Simulation summary

Crystal	Symmetry	Functional	Result
MoSe4W	Cmm2	r2SCAN+rVV10	shortest W–Se bond length 2.52 Å; shortest Mo–Se bond length 2.53 Å
BiO3Sb	Pnnm	r2SCAN+rVV10	shortest Sb–O bond length 1.93 Å; shortest Bi–O bond length 2.08 Å
Ti3Ta3Sn2	R32	r2SCAN	shortest Ti–Ta bond length 2.63 Å; shortest Ti–Sn bond length 2.91 Å
AgNO3 phase II	-	r2SCAN	shortest N–O bond length 1.25 Å; shortest Ag–O bond length 2.41 Å
CsF6HgK2	P21/c	r2SCAN	shortest Hg–F bond length 2.08 Å; shortest K–F bond length 2.56 Å; shortest Cs–F bond length 2.83 Å
AlBaPt2	R-3m	r2SCAN	shortest Pt–Al bond length 2.57 Å; shortest Ba–Pt bond length 3.40 Å
AuCa2P2	C2/m	r2SCAN	minimum P–P interatomic distance 2.22 Å; shortest Au–P bond length 2.41 Å; shortest Ca–P bond length 2.85 Å
AgBe2F6Tl	C2/c	r2SCAN	shortest Be–F bond length 1.52 Å; shortest Ag–F bond length 2.25 Å; shortest Tl–F bond length 2.76 Å
HfRh4Sc2Y	R-3m	r2SCAN	shortest Hf–Rh bond length 2.72 Å; shortest Sc–Rh bond length 2.73 Å; shortest Y–Rh bond length 2.88 Å
NiTc2O8	C2/m	r2SCAN+U+rVV10	shortest Tc–O bond length 1.67 Å; shortest Ni–O bond length 1.96 Å
AgGa3Y2	Cm	r2SCAN	minimum Ga–Ga interatomic distance 2.54 Å; shortest Ag–Ga bond length 2.59 Å; shortest Y–Ag bond length 3.07 Å; shortest Y–Ga bond length 3.07 Å
Al4S7Sn	Pc	r2SCAN	shortest Al–S bond length 2.20 Å; shortest Sn–S bond length 2.65 Å